HSE06 + SOC gives hole transport in inverse spinel zinc orthostannate (Imma, no. 74) a S at carrier concentration 1e+18 cm⁻³ and T = 900 K of 796 μV K⁻¹, a S at carrier concentration 1e+19 cm⁻³ and T = 900 K of 597 μV K⁻¹, a S at carrier concentration 1e+20 cm⁻³ and T = 900 K of 398 μV K⁻¹ and a S at carrier concentration 1e+21 cm⁻³ and T = 900 K of 196 μV K⁻¹. r²SCAN+U gives Sr3MgMn2O7 (Pmm2, no. 25) a modulus of rigidity of 61.5 GPa, an elastic modulus (E) of 158 GPa, a transverse contraction ratio of 0.28, a mass density of 4.97 g/cc, a B of 121 GPa and a universal elastic anisotropy index of 0.98. DFT-HSE06 predicts that Se_Te in Mg2Cd2S3Te (P3m1, no. 156) (1 out of 4) has an energy of substitution of -0.73 eV. r²SCAN+rVV10 with HSE06 band edges predicts that tetragonal BaWO4(101)/tetragonal SnO2(101) has a hole barrier from BaWO4 into SnO2 of -0.33 eV and an electron barrier from SnO2 into BaWO4 of 3.03 eV.